Simulation summary

MgAs2 (I4122, #98) / DFT-r2SCAN (remark: signs depend on the cell's orientation) / electronic EO coefficient r41^el 0.00 pm/V
BiTlP2S6 (P21, #4) / DFT-r2SCAN (remark: signs depend on the cell's orientation) / electronic EO coefficient r22^el 5.40 pm/V / electronic EO coefficient r61^el 0.79 pm/V / electronic EO coefficient r12^el 0.82 pm/V / electronic EO coefficient r52^el -0.40 pm/V / electronic EO coefficient r41^el -0.40 pm/V / electronic EO coefficient r63^el -0.38 pm/V
Mg2CdTe3 (Cc) / r2SCAN and r2SCAN+rVV10 (remark: signs depend on the cell's orientation) / electronic EO coefficient r33^el 3.20 pm/V / electronic EO coefficient r21^el 2.20 pm/V / electronic EO coefficient r62^el 2.19 pm/V / electronic EO coefficient r11^el -2.16 pm/V / electronic EO coefficient r23^el -1.56 pm/V / electronic EO coefficient r42^el -1.55 pm/V